formula & symmetry & method & remark & result \\
\hline
AlBe10Cl3F20 & C2, No. 5 & r2SCAN & - & magnetic moment 0.00 μB/formula unit \\
GaPd6W & P4/mmm, No. 123 & r2SCAN & - & magnetic moment 0.68 μB/formula unit \\
CaZnWO5 & C2/c & r2SCAN & - & magnetic moment 0.00 μB/formula unit \\
SrRu2GeB & F222 & PBE & - & net magnetisation per formula unit 0.00 Bohr magnetons \\
SnCu14Mn & P4/mmm, No. 123 & mTASK & another spin order may be lower & magnetic moment per formula unit 4.59 μB \\
Cu2HgSiTe2Se2 & C2 & r²SCAN+rVV10 & - & magnetic moment 0.00 μB per formula unit \\
V3NbO8 & P2/m, No. 10 & r²SCAN+U & the magnetic order is undecided & total spin moment 4.00 μB/formula unit \\
LaAsTe & Pnma, No. 62 & r²SCAN+rVV10 & - & total magnetic moment per formula unit 0.00 μB \\
Y12Gd4O23 & P1, No. 1 & r2SCAN & the magnetic order is undecided & net magnetic moment 0.00 μB/formula unit \\
Hf2N2Po & P42/nmc, No. 137 & r2SCAN & - & total spin moment per formula unit 0.00 μB \\
InCu4Y & F-43m, No. 216 & r2SCAN & - & total magnetic moment 0.00 μB/formula unit \\
δ-TaN & - & r²SCAN+rVV10 & - & total spin moment 0.00 μB per formula unit \\
NpScTl2Se4 & P2/m, No. 10 & r²SCAN+rVV10 & - & net moment per formula unit 0.00 μB \\
SnLi8O6 & R-3, No. 148 & HSE06 & - & total spin moment 0.00 μB per formula unit \\
FeMnYSi2 & I-4m2, No. 119 & PBEsol & other calculations of this phase find no net moment & magnetic moment per formula unit 2.75 μB \\
TiCu3Se4 & P-43m, No. 215 & r2SCAN & - & total spin moment 0.00 μB per formula unit \\
Ni3Ba2NaO6 & Fmmm, No. 69 & r2SCAN & - & magnetic moment 0.01 μB/formula unit \\
Co4MoTi & F-43m, No. 216 & PBE & another spin order may be lower & net moment per formula unit 1.07 μB \\
TaTi2C2 & C2/m, No. 12 & PBE & - & net magnetic moment 0.00 μB per formula unit \\
Fe4NbZr & F-43m, No. 216 & r2SCAN & - & net magnetic moment 6.97 μB per formula unit \\
NiFeSe4 & C2/m, No. 12 & LDA & other calculations of this phase find no net moment & total spin moment per formula unit 1.19 μB \\
VCuNa4O5 & Cmcm, No. 63 & r2SCAN & another spin order may be lower & total magnetic moment per formula unit 2.00 μB \\
Zr2SrO5 & Cmcm, No. 63 & r2SCAN & - & net magnetic moment 0.00 μB/formula unit \\
SnCoPt & C2/m, No. 12 & PBEsol & another spin order may be lower & net magnetic moment 0.72 μB per formula unit \\
Hf2VS2Se4 & P-3m1 & HSE06+D3(BJ) & another spin order may be lower & magnetic moment 1.00 μB per formula unit \\
SnS2 & P42/mnm, No. 136 & r2SCAN & - & magnetic moment 0.00 μB/formula unit \\
LuOCl & R-3m, No. 166 & optB86b-vdW & - & total spin moment 0.00 μB per formula unit \\
BiGa4Cu2 & I4/mmm, No. 139 & PBEsol & - & magnetic moment per formula unit 0.00 μB \\
Pt2Tl3 & R-3c & r2SCAN & - & net moment per formula unit 0.00 μB \\
Fe5Y3O12 & C2, No. 5 & r²SCAN+U & the magnetic order is undecided & total spin moment per formula unit 5.0 μB \\
ZnAl2Se4 & I-4 & PBE & - & total magnetic moment 0.00 μB/formula unit \\
CuNi2Zr & Cmcm, No. 63 & r2SCAN & - & total magnetic moment 0.00 μB per formula unit \\